Computed values

Formula	Symmetry	Method	Volume [Å³/atom]
TlCuFe2Se4	P31	HSEsol	24
tetragonal MgRuO₄	I4₁md, No. 109	r²SCAN	11